Calculated properties

When SrBa3N2F2 (space group R3m) is calculated with r2SCAN, the magnetic moment is 0.00 μB per formula unit. When GaAl3Ru4V4Nb4 (space group P-43m) is calculated with r2SCAN (remark: another spin order may be lower), the magnetic moment is 11.93 μB per formula unit.